r²SCAN gives monoclinic ordered Ba$_{0.5}$Sr$_{0.5}$SnSe$_{2}$ (space group No. 10) a unit cell volume (8 atoms) of 247.1 Å³.
r2SCAN+D4 gives monoclinic Cl$_{3}$LiTe$_{2}$ (space group No. 12) a unit cell volume of 701.3 Å³, a number of formula units Z of 4 and a volume per atom of 29.22 Å³.
r²SCAN predicts that orthorhombic AuCa$_{3}$Ga$_{2}$ (space group No. 65) has a unit cell volume of 288.4 Å³ and a number of formula units Z of 2.
PET-MAD-S 1.6 (machine-learned potential) predicts that Mo12As3P (space group Fm-3) has a unit cell volume of 947.4 Å³ and a number of formula units Z of 4.
GGA-PBE predicts that rhombohedral Co$_{3}$NiSi$_{4}$ (space group No. 146) has a unit cell volume (hexagonal axes) of 263.4 Å³ and a number of formula units Z of 3.
GGA-PBEsol gives monoclinic ordered MgS$_{0.75}$Te$_{0.125}$Se$_{0.125}$ (space group No. 6) a unit cell volume of 385.6 Å³, a number of atoms in the cell of 16 and a volume per atom of 24.10 Å³.
HSE gives trigonal Ac$_{2}$S$_{2}$Te (space group No. 164) a unit cell volume (Z = 1) of 166.2 Å³ and a volume per atom of 33.23 Å³.
GFN1-xTB (tight binding) predicts that In5NP2As2 (space group R3m) has a unit cell volume (hexagonal axes) of 749.9 Å³, a number of atoms in the cell of 30 and a volume per atom of 25.00 Å³.
r²SCAN gives C15 HfV$_{2}$ a unit cell volume (24 atoms) of 398.9 Å³.
SevenNet-l3i5 (machine-learned potential) predicts that trigonal FeO$_{6}$OsSr (space group No. 162) (remark: not the ground state) has a unit cell volume of 254.1 Å³ and a number of atoms in the cell of 18.
GGA-PBEsol predicts that tetragonal CHfN$_{2}$V$_{2}$ (space group No. 139) has a unit cell volume (12 atoms) of 117.4 Å³ and a volume per atom of 9.783 Å³.
GGA-PBEsol gives gamma-InSe (space group R3m) a unit cell volume (hexagonal axes, Z = 6) of 352.1 Å³ and a volume per atom of 29.34 Å³.
PET-MAD-S 1.6 (machine-learned potential) gives AlGa3NPAs2 (space group Cm) a unit cell volume (16 atoms) of 298.9 Å³.
PET-OMat-S (machine-learned potential) predicts that hexagonal Mo$_{2}$N$_{5}$W$_{3}$ (space group No. 187) has a unit cell volume of 103.0 Å³, a number of formula units Z of 1 and a volume per atom of 10.30 Å³.
r2SCAN+rVV10 predicts that rhombohedral CdF$_{3}$Na (space group No. 161) has a unit cell volume (hexagonal axes) of 418.5 Å³ and a number of formula units Z of 6.
SevenNet-0 (machine-learned potential) gives monoclinic silicon diselenide (space group No. 5) a unit cell volume of 804.9 Å³, a number of formula units Z of 8 and a volume per atom of 33.54 Å³.
r²SCAN gives ZrTiSi2Se2 (space group P4mm) a unit cell volume of 108.7 Å³, a number of formula units Z of 1 and a volume per atom of 18.12 Å³.
r²SCAN predicts that Ba2LuAgO4 (space group P4/mmm) has a unit cell volume (8 atoms) of 155.8 Å³.
GGA-PBEsol gives triclinic B$_{2}$GaInSb$_{4}$ (space group No. 1) a unit cell volume of 579.0 Å³ and a number of formula units Z of 3.
GGA-PBEsol predicts that rhombohedral BiCa$_{2}$Se$_{6}$Ti (space group No. 148) has a unit cell volume (hexagonal axes) of 792.9 Å³ and a number of atoms in the cell of 30.
HSE predicts that Pt2Cd (space group P-3m1) has a unit cell volume of 48.86 Å³ and a number of formula units Z of 1.
PET-OMAD-S (machine-learned potential) predicts that rhombohedral BeCu$_{4}$S$_{4}$Te (space group No. 160) has a unit cell volume (hexagonal axes, Z = 3) of 524.9 Å³.
DFT-LDA predicts that tetragonal Fe$_{3}$Hf$_{4}$Ir (space group No. 123) has a unit cell volume (Z = 1) of 120.1 Å³ and a volume per atom of 15.01 Å³.
RPBE+D3 gives cubic AlLaLi$_{2}$ (space group No. 225) a unit cell volume (16 atoms) of 348.7 Å³.
optB86b-vdW predicts that monoclinic K$_{2}$S$_{4}$SbSc (space group No. 10) has a unit cell volume of 193.8 Å³, a number of atoms in the cell of 8 and a volume per atom of 24.23 Å³.
Stillinger-Weber (force field) gives orthorhombic Cd$_{3}$HgS$_{3}$Se (space group No. 38) a unit cell volume of 409.9 Å³ and a number of formula units Z of 2.
HSE predicts that triclinic AgInMgTe$_{3}$ (space group No. 1) has a unit cell volume of 204.5 Å³ and a number of atoms in the cell of 6.
r²SCAN gives ScCu4ZnAl2 (space group P4/mmm) a unit cell volume of 110.6 Å³ and a number of formula units Z of 1.
r²SCAN predicts that tetragonal AsORuY (space group No. 129) has a unit cell volume (8 atoms) of 130.7 Å³.
r²SCAN predicts that rhombohedral Mg$_{2}$MnS$_{8}$Ti$_{3}$ (space group No. 166) has a unit cell volume (hexagonal axes) of 835.0 Å³, a number of atoms in the cell of 42 and a volume per atom of 19.88 Å³.
HSE predicts that orthorhombic HfPt$_{2}$ (space group No. 69) has a unit cell volume of 205.9 Å³ and a number of atoms in the cell of 12.
r²SCAN gives orthorhombic Ru$_{6}$Tm$_{5}$U (space group No. 71) a unit cell volume of 444.7 Å³, a number of atoms in the cell of 24 and a volume per atom of 18.53 Å³.